Computed values

Task: estimate the CHGNet 0.3.0 (machine-learned potential) result for TiNbO₄ [I4̄m2].
Answer: conventional cell volume (Z = 2) 151.6 Å³

Q: What does DFT-PBE give for NaMgVO₄ [Cmcm]?
A: The conventional cell volume (Z = 4) is 346.7 Å³.

Task: estimate the optPBE-vdW result for MgCdRh₈Zn₄Sn₂ [I4/mmm].
Answer: conventional cell volume 488.7 Å³ and number of formula units Z 2

Q: What does PET-MAD-S 1.6 (machine-learned potential) give for ordered Ga₀.₅Al₀.₅Sb [P3m1]?
A: The conventional cell volume (12 atoms) is 350.6 Å³.

Task: estimate the PET-OMat-S (machine-learned potential) result for Sn₂SiGe₃ [P3m1].
Answer: conventional cell volume (Z = 1) 163.2 Å³ and volume per atom 27.21 Å³

Task: estimate the PBE+D3(BJ) result for NbPtSe2Te2 [P2/m].
Answer: conventional cell volume 143.7 Å³ and number of formula units Z 1

Task: estimate the DFT-PBEsol result for Ta₃VMn₂Os₂ [I4mm].
Answer: conventional cell volume (Z = 2) 228.2 Å³ and volume per atom 14.26 Å³

Task: estimate the HSE06+D3(BJ) result for PSeBr [R3m].
Answer: conventional cell volume (hexagonal axes) 204.1 Å³ and number of atoms in the cell 9